| crystal | symmetry | case | experimental value | theory | remark | heat of formation [eV per atom] |
|---|---|---|---|---|---|---|
| Ti₄Au₂C₂N | P3̄m1, trigonal | - | - | r2SCAN meta-GGA | - | -1.0 |
| Co₂Ni₂Pt₅ | C2/m, monoclinic | - | - | r2SCAN meta-GGA | - | -0.1 |
| Hf₄FeNiP₂ | Pm, monoclinic | - | - | r2SCAN meta-GGA | - | -0.9 |
| NbVWMo₂ | P2₁/m, monoclinic | - | - | r2SCAN meta-GGA | - | -0.1 |
| As2O5 | P212121 | - | formation enthalpy -924.9 kJ/mol, or -1.369 eV/atom (orthorhombic, 298.15 K) | HSE06 hybrid DFT | - | -1.1 |
| Ti2Sn3O10 | Cmm2 | - | - | r2SCAN+rVV10 | - | -2.5 |
| MnMoF6 | P63/mmc | - | - | TM | doubtful: it includes the strain energy of another functional's geometry | -2.0 |
| Au4TeSe | P4mm | - | - | optB88-vdW | - | 0.2 |
| Ba₃AlN₃ | P1̄, triclinic | - | - | HSE06 hybrid DFT | - | -0.7 |
| Cs₃Pb₂CuCl₉ | P3̄m1, trigonal | - | - | r2SCAN+rVV10 | - | -1.7 |
| ZnMoO₄ | I4₁/a, tetragonal | - | ZnMoO4 (P-1): formation enthalpy -1139.7 kJ/mol, or -1.9687 eV/atom | r2SCAN meta-GGA | - | -1.9 |
| RuBC | Pmm2 | 1 + 1 superlattice | - | DFT (PBEsol) | - | 0.4 |